MgV5O12 (P1) | r2SCAN+U | C11: 245 GPa | C12: 82.5 GPa | C13: 83.9 GPa | C22: 251 GPa | C23: 79.4 GPa | C33: 177 GPa
Ba2Sc2Sb2S (I4/mmm) | r2SCAN+rVV10 | C11: 118 GPa | C12: 26.7 GPa | C13: 15.5 GPa | C44: 14.5 GPa | C66: 30.7 GPa
Mn2PtS6 (C2/m) | r2SCAN+rVV10 | C11: 51.1 GPa | C12: 23.4 GPa | C13: 42.9 GPa | C22: 148 GPa | C23: 24.5 GPa | C33: 68.6 GPa
GaVF4 (C2/c) | r2SCAN+U | C44: 46.2 GPa | C55: 24.3 GPa | C66: 25.9 GPa | C15: 6.0 GPa | C25: -2.5 GPa | C35: -9.9 GPa
ZrTa5Mo6 (Immm) | DFT-r2SCAN | C44: 46.9 GPa | C55: 93.3 GPa | C66: 47.2 GPa
CaHfIrO6 (P-31c) | DFT-r2SCAN | C11: 236 GPa | C12: 113 GPa | C13: 69.1 GPa | C33: 102 GPa | C44: 48.7 GPa | C15: 9.7 GPa
AgC3O4N (Pbca) | DFT-r2SCAN | C44: 20.6 GPa | C55: 12.2 GPa | C66: 11.7 GPa
MgTiRhGa (F-43m) | DFT-r2SCAN | C11: 170 GPa | C12: 129 GPa | C44: 101 GPa